Calculated properties

| crystal | symmetry | system | functional | remark | result |
|---|---|---|---|---|---|
| AlGaN<sub>2</sub> (010) [wurtzite (10-10)] contacted by CrB (111) | - | - | r2SCAN+rVV10 with HSE06 band edges | this method failed a lab check: a barrier's change between two metals on one substrate | Schottky barrier Φ<sub>n</sub> 1.81 eV; Schottky barrier Φ<sub>p</sub> 2.58 eV |
| Ba2SrIn2O6 | I4/mmm | - | r²SCAN | - | V<sub>zz</sub>(Ba) -8.51 ×10²¹ V/m²; Ba-site field-gradient asymmetry parameter 0.00; magnitude of the Ba quadrupole coupling constant 48.6 MHz; highest-frequency Ba NQR line 24.3 MHz; V<sub>zz</sub>(Sr) -3.28 ×10²¹ V/m²; Sr-site field-gradient asymmetry parameter 0.00 |
| Ni<sub>9</sub>SiSb<sub>2</sub> | No. 123 | Sb-121 Moessbauer spectrometry | r²SCAN | - | δ<sub>IS</sub> (Sb, rel. to InSb) 2.94 mm/s; Sb Mössbauer quadrupole coupling constant e²qQ -1.19 mm/s; V<sub>zz</sub>(Sb) 2.71 ×10²¹ V/m²; Sb-site field-gradient asymmetry parameter 0.00 |
| Hf-Ta-Fe compound HfTaFe | No. 107 | - | r2SCAN+SOC | - | spin-only magnetisation 0.20 T |